First-principles data

1. Ba2V3O9 [P21]: r2SCAN+U splitting (bipolar) 0.00 eV